{"formula": "La2AsN", "sg": "P4/mmm", "xc": "DFT-PBEsol", "unit cell volume (Z = 1) [Å³]": 95.30}
{"formula": "CdNa2GeS4", "sg": "I-4", "xc": "SCAN", "unit cell volume [Å³]": 392.9, "number of atoms in the cell": 16}
{"formula": "SnCd2Cs2Te4", "sg": "C2/m", "xc": "PET-MAD-S 1.6 (machine-learned potential)", "cell volume V [Å³]": 696.6, "number of atoms in the cell": 18, "volume per atom [Å³]": 38.70}
{"formula": "Cu2Y7Te2", "sg": "Imm2", "xc": "r2SCAN+rVV10", "unit-cell volume [Å³]": 592.7, "number of atoms in the cell": 22}
{"formula": "Hf2CdMgO6", "sg": "Amm2", "xc": "MACE-MPA-0 (machine-learned potential)", "unit cell volume [Å³]": 239.5, "number of formula units Z": 2, "volume per atom [Å³]": 11.97}
{"formula": "Ni5Ge", "sg": "C2/m", "xc": "DFT-PBEsol", "unit cell volume [Å³]": 129.0, "number of atoms in the cell": 12}
{"formula": "BiAu5S4", "sg": "P-1", "xc": "PET-MAD-S 1.6 (machine-learned potential)", "unit cell volume (10 atoms) [Å³]": 237.8, "volume per atom [Å³]": 23.78}
{"formula": "GeBi2S2Te2", "sg": "R3m", "xc": "rVV10", "unit cell volume (hexagonal axes) [Å³]": 615.6, "number of formula units Z": 3}
{"formula": "Fe2Ga2Te5", "sg": "P4", "xc": "r2SCAN+rVV10", "unit cell volume [Å³]": 531.5, "number of atoms in the cell": 18}
{"formula": "Al4Ru5Nb", "sg": "P4/mmm", "xc": "DFT-HSE06", "unit-cell volume (Z = 1) [Å³]": 137.0, "volume per atom [Å³]": 13.70}
{"formula": "CrWV2Ta2", "sg": "P4mm", "xc": "HSE12", "volume of the unit cell (6 atoms) [Å³]": 89.21}
{"formula": "RuY3Sb6", "sg": "R-3m", "xc": "r2SCAN+rVV10", "volume of the conventional unit cell (hexagonal axes) [Å³]": 824.1, "number of formula units Z": 3, "volume per atom [Å³]": 27.47}